Computed values

| compound | space group | system | theory | remark | result |
|---|---|---|---|---|---|
| CaMg3Zn | P2_1/m | - | r2SCAN | - | mean net atomic charge of Ca from Bader analysis 1.28 e; mean net atomic charge of Mg from Bader analysis 0.65 e; mean net atomic charge of Zn from Bader analysis -3.24 e |
| Ga7Te10 | R32 | - | r2SCAN+rVV10 | - | shear modulus 17.5 GPa; Young's modulus 42.7 GPa; Poisson's ratio ν 0.22; calculated density 5.48 g/cm³; inverse volume compressibility 25.0 GPa; universal anisotropic index 0.18 |
| Zr6CN5 | C2/m | - | r2SCAN | - | Vzz at the C nucleus -0.10 ×10²¹ V/m²; quadrupole asymmetry parameter for carbon 0.50 |
| YGa3N4 | Cm | - | r2SCAN+rVV10 | - | shear modulus 55 GPa; Young's modulus 149 GPa |
| CaCo5P3 | Cmcm | - | r2SCAN | - | C44 65.2 GPa; C55 111 GPa; C66 113 GPa |
| Ag3TaS3Se | R3m | - | PBEsol | - | low-frequency dielectric constant 5.5 |
| ordered Sn0.25Ge0.125Si0.625 | Cmm2 | - | PBEsol | - | elastic Debye temperature θD 386.6 K |
| TlBiTe2 (thallium bismuth ditelluride) | R-3m | - | r2SCAN+rVV10 | - | calculated direct gap Eg^dir 0.55 eV |
| MgCN2 (magnesium carbodiimide) | R-3m | +3% uniaxial strain along [0001], other dimensions held | r2SCAN | - | average nearest-neighbor distance 1.480 Å; minimum first-shell coordination distance d_min of N 1.231 Å; longest N–X distance (X = first-shell neighbor) 1.231 Å |
| HfAuPtZn | F-43m | - | PBEsol | - | bulk modulus B 176 GPa |
| Na2BaNpF8 | I-4m2 | - | r2SCAN+U | - | Vzz at the Ba nucleus -6.05 ×10²¹ V/m²; quadrupole asymmetry parameter for barium 0.00; abs(CQ) for Ba 34.5 MHz; highest ν_NQR(Ba) 17.3 MHz; Vzz at the F nucleus 4.19 ×10²¹ V/m²; quadrupole asymmetry parameter for fluorine 0.20 |
| La2Pt4Ge3As | P-4m2 | - | r2SCAN | - | bare Drude plasma energy 4.24 eV; smallest principal Drude plasma energy ħω_p 2.37 eV; lowest plasmon excitation energy 15.43 eV; localized surface plasmon resonance quality factor −ε1/ε2 at 633 nm 0.01; solar absorptivity of the opaque material 44 %; T_vis of a 10 nm film 32 % |
| ZnGaON | Pmc2_1 | - | r2SCAN | - | frequency of the highest phonon mode 779 1/cm; ωLO,max at Γ 779 1/cm; average phonon frequency ⟨ω⟩ 365 1/cm; Debye temperature from the mean lattice vibrational frequency 700 K; widest gap in the phonon density of states 13 1/cm; zero-point energy (ZPE) 67.9 meV/atom |
| CuScHfSe4 | Imma | - | HSE06 + SOC | - | Sc (undoped, 300 K) -123 μV K⁻¹; Sc (undoped, 600 K) -28 μV K⁻¹; Sc (undoped, 900 K) 14 μV K⁻¹ |
| Ta(110) (Im-3m)/Mg(0001) (P6_3/mmc) | - | - | r2SCAN+rVV10 | - | work of separation 2.75 J/m2; shortest nearest-neighbor distance across the interface 2.95 Å; ΔΦ (film relative to the substrate) 1.02 eV |
| ordered Ga0.875Al0.125Sb | F-43m | Sb interstitial (Sb_i), in the growth that favours it most | r2SCAN+rVV10 with HSE06 band edges | - | formation energy in the +1 charge state with the Fermi level at the valence band maximum 3.28 eV; formation energy in the 0 charge state with the Fermi level at the valence band maximum 3.44 eV; formation energy in the -1 charge state with the Fermi level at the valence band maximum 4.13 eV |
| Co4Ga | I4/m | - | r2SCAN | - | magnetization 1.37 T; spin polarisation at the Fermi level -56 % |
| Zr2Pt4AlSi3 | P-4m2 | - | r2SCAN | - | C11 274 GPa; C12 143 GPa; C13 147 GPa; C33 298 GPa; C44 67.9 GPa; C66 83.5 GPa |
| RbScTe2 | R-3m | - | AM05 | - | bulk modulus B 30 GPa |
| Ba6SnNb4O18 | R-3m | W on Nb's site, site 6c at 0 0 0.45 | r2SCAN with HSE06 band edges | further charges may be stable | (+/0) thermodynamic transition level above the valence band edge 3.93 eV |
| Al0.125Ga0.875P0.875Sb0.125/In0.375Al0.625As0.625P0.375 (substrate: AlAs0.875P0.125(001)) | - | - | HSE06 + SOC | - | conduction band discontinuity ΔEc (positive if higher in the second layer) 0.046 eV; valence band discontinuity ΔEv (positive if higher in the first layer) 0.260 eV; calculated band gap Eg of the first layer 1.559 eV; calculated band gap Eg of the second layer 1.865 eV |
| Sn3Se2S2 | C2/m | - | r2SCAN + SOC | The undoped crystal's own electrons and holes change the coefficient by 10 μV/K or more up to 10¹⁸ per cm³ at 600 K and up to 10¹⁹ at 900 K, and the second set's often at heavier doping and lower temperature too. Those values, of which some even have their sign reversed, hang on the gap, and on giving electrons and holes the same relaxation time. r2SCAN usually makes a gap too narrow. HSE06 gives these bands a gap of 0.94 eV | intrinsic Seebeck coefficient along the least conductive principal axis at 300 K 645 μV K⁻¹; intrinsic Seebeck coefficient along the least conductive principal axis at 600 K 312 μV K⁻¹; intrinsic Seebeck coefficient along the least conductive principal axis at 900 K 159 μV K⁻¹ |
| Ca4CuGa3 | Amm2 | - | r2SCAN+rVV10 | - | shear modulus 22 GPa; Young's modulus 54 GPa |
| Ag2Zn3F8 | C2/m | hole carriers | HSE06 + SOC | The holes are so heavy that they may hop rather than move in bands, which the calculation assumes | maximum power factor per unit relaxation time (PF/τ) at 300 K 15 ×10¹⁰ W/(m K² s); maximum power factor per unit relaxation time (PF/τ) at 600 K 16 ×10¹⁰ W/(m K² s); maximum power factor per unit relaxation time (PF/τ) at 900 K 14 ×10¹⁰ W/(m K² s) |
| Ba2Sr2Ca3 | R-3m | - | r2SCAN | - | bulk modulus B 12 GPa |
| SrY2Se3 | P-3m1 | - | r2SCAN+rVV10 | - | shear modulus 34.4 GPa; Young's modulus 88.7 GPa; Poisson's ratio ν 0.29; calculated density 5.45 g/cm³; inverse volume compressibility 70.2 GPa; universal anisotropic index 3.1 |
| Ti2MoGa3 | Cmmm | - | r2SCAN | metallic, and in good metals electrons carry most of the heat | Pugh's ductility index (B/G) 1.89; longitudinal acoustic velocity 5.87 km s⁻¹; shear-wave speed cs 3.27 km s⁻¹; average acoustic velocity 3.64 km s⁻¹; Debye temp. 436 K; amorphous limit of the lattice thermal conductivity 1.1 W/(m K) |
| Rb3Al2(NO2)F10 | Pmm2 | - | r2SCAN | - | calculated density 3.22 g/cm³; energy relative to the most stable decomposition products 57 meV/atom; crystal binding energy relative to isolated atoms 4.41 eV/atom |
| Fe3CrSn2(PO4)6 | R3 | - | r2SCAN+U | - | C15 3.4 GPa |
| Rb2HgSnTe4 | I-42m | (110) surface | r2SCAN | - | specific surface energy 0.19 J/m2 |
| SrPtCuAl5 | Imm2 | - | r2SCAN+SOC | - | DOS within ~0.4 eV of EF 0.262 states/eV per atom |
| Ni2SiO4 (nickel(II) orthosilicate) | Fd-3m | +0.8% biaxial strain in the (110) plane | rigid-ion Morse (force field) | - | lowest zone-centre optic mode frequency (negative when imaginary) 153.2 1/cm |